DFT results

- Sb2 Te3, two-dimensional crystal, bilayer, 0° twist, Te atop Sb: MACE-MPA-0+D3(BJ) (machine-learned potential) binding energy of the two layers 0.455 J/m²